Computed values

Ag5SbO4 [C2/m]; r2SCAN; hyperbolic bandwidth 0.66 eV; mean imaginary part of the interband dielectric function from 800 to 2500 nm 5.0
MgSc2Te4 [R-3m]; PET-MAD-S 1.6+D3(BJ) (machine-learned potential); bulk modulus B 32 GPa
SnGeS$_{2}$ [Pmc2$_{1}$, no. 26]; r²SCAN+rVV10 and r²SCAN; Fröhlich α (electrons) 0.579; polaronic binding energy of a conduction electron 18 meV; electron polaron mass 0.39 m0; hole Fröhlich parameter α$_{h}$ 0.734; stabilisation energy of the hole polaron 23 meV; polaron mass for holes 0.62 m0
Ag$_{5}$Ta$_{4}$O$_{12}$ [F-43m, no. 216]; r2SCAN; ρ$_{calc}$ 8.47 g/cc; ΔE vs. competing phases 109 meV per atom; cohesive energy (E$_{coh}$) 5.84 eV atom⁻¹; electronic DOS g(E$_{F}$) 0.23 per eV per atom
Cs$_{2}$Na$_{3}$LiAsP [Pm, no. 6]; r2SCAN; highest Γ-point phonon frequency of the simulation cell 305.1 1/cm; energy relative to the composition-weighted average of Cs$_{2}$Na$_{3}$LiAs$_{2}$ and Cs$_{2}$Na$_{3}$LiP$_{2}$ in their Pm forms 2.515 meV per atom
clinopyroxene CaCoSi$_{2}$O$_{6}$, (110) slab, terminated by O over Co, O and Si; r²SCAN+U; mean of the two principal surface stresses (tension positive) 1.5 N/m
Ba$_{3}$In$_{4}$O$_{9}$ [R-3, no. 148]; PBEsol (remark: doubtful); orientationally averaged effective hole mass (harmonic average) 1.245 m0
beta-Ge3N4 [P63/m], Ge on N's site, site 6h at 0.33 0.3 0.25; r²SCAN with HSE06 band edges (remark: further charges may be stable); unpaired-electron count n$_{unp}$ at a net charge of +3 0.00; unpaired-electron count n$_{unp}$ at a net charge of +2 1; unpaired-electron count n$_{unp}$ at a net charge of +1 0.00; unpaired-electron count n$_{unp}$ at a net charge of 0 1; unpaired-electron count n$_{unp}$ at a net charge of -1 0.00
WS$_{2}$(0001) [P6$_{3}$/mmc] with an InSb(111)A [F-43m] overlayer; r²SCAN+rVV10; minimum distance across the interface d$_{min}$ 3.33 angstrom
LiZn2ScS4 [P-3m1]; r²SCANh; theoretical minimum direct band gap 3.45 eV; ρ$_{calc}$ 3.40 g/cc; ΔE vs. competing phases 51 meV per atom
2H-AlN, B atom occupying an Al lattice site adjacent to a Li atom occupying an Al lattice site; r2SCAN (remark: the host may rearrange around B_Al–Li_Al(+2); the host may rearrange around B_Al–Li_Al(+1)); ε(+2/+1) − E$_{v}$ -0.54 eV
C$_{16}$H$_{12}$Cl$_{3}$NO$_{3}$ [P-1, no. 2]; HSE06; theoretical electronic band gap 3.79 eV
HfTi$_{2}$Al$_{2}$N$_{5}$ [R-3m, no. 166]; r2SCAN; atomic volume 9.5 Å³ per atom
Pd$_{6}$SnBi$_{2}$ [I4mm, no. 107], Sn-119 Moessbauer spectrometry; r2SCAN; Sn IS vs. CaSnO$_{3}$ or SnO$_{2}$ 1.61 mm/s; nuclear quadrupole splitting of Sn 0.14 mm/s; Sn-site V$_{zz}$ -1.66 ×10²¹ V/m²; asymmetry parameter of the electric field gradient at Sn 0.00
Na$_{3}$Zn$_{4}$F$_{12}$ [Im-3, no. 204]; r2SCAN; Na-site V$_{zz}$ 1.68 ×10²¹ V/m²; asymmetry parameter of the electric field gradient at Na 0.30; abs(C$_{Q}$) for Na 4.22 MHz; highest nuclear quadrupole resonance frequency of sodium 2.14 MHz; Zn-site V$_{zz}$ 0.75 ×10²¹ V/m²; asymmetry parameter of the electric field gradient at Zn 0.00
Ni$_{9}$Sb$_{2}$As [P4/mmm, no. 123]; r2SCAN; plasma frequency ω$_{p}$ 3.59 eV; √⟨v_F²⟩ 2.51 ×10⁵ m/s; ρ$_{0}$ × λ 10.9 ×10⁻¹⁶ Ω m²; lowest plasma frequency ω$_{p}$ 3.19 eV; maximum Drude plasma frequency 3.77 eV; product of bulk resistivity and mean free path (ρ$_{0λ}$) along the optimal axis 9.79 ×10⁻¹⁶ Ω m²
ScB$_{2}$/AlN(000-1) metal-semiconductor junction; r2SCAN; specific interfacial energy 1.60 J/m^2
PdPtSi2 [Pmn21], on the lattice of CoPtSi2; vdW-DF-cx; density of states within about 0.2 eV of the Fermi energy 0.252 states/eV per atom
Y$_{6}$SnGe$_{2}$S$_{3}$ [C2/m, no. 12]; r2SCAN; Sn-site V$_{zz}$ 10.2 ×10²¹ V/m²; asymmetry parameter of the electric field gradient at Sn 0.43; Ge-site V$_{zz}$ 0.83 ×10²¹ V/m²; asymmetry parameter of the electric field gradient at Ge 0.73; abs(C$_{Q}$) for Ge 3.95 MHz; highest nuclear quadrupole resonance frequency of germanium 0.629 MHz
PrPdGa [Pnma, no. 62]; r2SCAN; Pd-site V$_{zz}$ 11.9 ×10²¹ V/m²; asymmetry parameter of the electric field gradient at Pd 0.14; abs(C$_{Q}$) for Pd 190 MHz; highest nuclear quadrupole resonance frequency of palladium 56.8 MHz; Ga-site V$_{zz}$ 4.82 ×10²¹ V/m²; asymmetry parameter of the electric field gradient at Ga 0.42
Pm-3m RbCaF3(100) on P3121 B2O3(10-11), fit 2; r²SCAN+rVV10; ideal work of separation 0.646 J/m^2; minimum distance across the interface d$_{min}$ 1.45 angstrom; interface dipole (ID) -2.17 eV
Tb$_{3}$YN$_{4}$ [Cmmm, no. 65]; r2SCAN (remark: 4f levels left out); theoretical minimum direct band gap 0.38 eV
dmitryivanovite (CaAl$_{2}$O$_{4}$), temperature: 300 K; r2SCAN; lattice thermal conductivity along the a axis 2.6 W/(m K); phonon thermal conductivity along b 2.6 W/(m K); κ$_{lat}$ (c axis) 2.7 W/(m K)
Cu$_{2}$AuAl [P4/mmm, no. 123]; r2SCAN; lightness (L*) 78; color coordinate a* 5; CIELAB yellow-blue coordinate b* -4; CIE 1976 a,b chroma 6